Q: What does HSE06 give for an indium–nitrogen defect pair (InHf–NO) in m-hafnium dioxide (remark: the host may rearrange around In_Hf(+1); the host may rearrange around N_O(+6); N_O(+6) may not be converged)?
A: The association energy for Fermi level at the host's own trapped hole's level (energy released on pairing) is 1.01 eV.

Task: estimate the PBE0 result for an aluminum–vacancy defect pair (AlGa–VIn) in indium gallium zinc oxide in P2/m (alloy in an ordered configuration) (remark: Al_Ga–v_In can rearrange into a lower defect).
Answer: association energy for (Al_Ga-V_In)′′′ formed from Al_Ga^{×} + V_In′′′ (energy released on pairing) -0.02 eV

Task: estimate the HSE06 result for a bismuth–selenium defect pair (BiSi–SeSi) in elemental silicon-I.
Answer: association energy for (Bi_Si-Se_Si)^{•} formed from Bi_Si^{•} + Se_Si^{×} (energy released on pairing) 0.96 eV and association energy for (Bi_Si-Se_Si)^{×} formed from Bi_Si^{×} + Se_Si^{×} (energy released on pairing) 1.05 eV

Q: What does HSE06 give for a chlorine–silicon defect pair (ClO–SiZr) in monoclinic zirconium oxide in P21/c (remark: some electrons of Si_Zr(-2) may be the host's own)?
A: The association energy for (Cl_O-Si_Zr)′ formed from Cl_O^{•} + Si_Zr′′ (energy released on pairing) is 1.34 eV.

Task: estimate the HSE06 result for a boron–fluorine defect pair (BSi–FO) in zircon-type hafnium orthosilicate.
Answer: association energy for (B_Si-F_O)^{•} formed from B_Si^{×} + F_O^{•} (energy released on pairing) 0.91 eV and association energy for (B_Si-F_O)^{×} formed from B_Si′ + F_O^{•} (energy released on pairing) 1.70 eV

Q: What does PBE0 give for an oxygen–vacancy defect pair (ON–VB) in c-boron nitride?
A: The association energy for (O_N-V_B)^{•} formed from O_N^{•} + V_B^{×} (energy released on pairing) is 1.29 eV, the association energy for (O_N-V_B)^{×} formed from O_N^{•} + V_B′ (energy released on pairing) is 2.90 eV and the association energy for (O_N-V_B)′ formed from O_N^{•} + V_B′′ (energy released on pairing) is 3.53 eV.

Q: What does PBE0 give for a carbon–germanium defect pair (CAl–GeAl) in sapphire (aluminium oxide) (remark: C_Al–Ge_Al(-2) has rearranged away from the named sites; the host may rearrange around C_Al–Ge_Al(-2))?
A: The association energy for (C_Al-Ge_Al)′′ formed from C_Al′ + Ge_Al′ (energy released on pairing) is 1.71 eV.

Task: estimate the HSE06 result for a vacancy–hydrogen defect pair (V_O–H_i) in rock salt magnesia (remark: the atom fills the vacancy).
Answer: association energy for (V_O-H_i)^{•} formed from V_O^{×} + H_i^{•} (energy released on pairing) 3.99 eV